Task: estimate the SevenNet-0+D3(BJ) (machine-learned potential) result for Li₆LaYAs₄ in P2/m.
Answer: unit cell volume (Z = 1) 211.8 Å³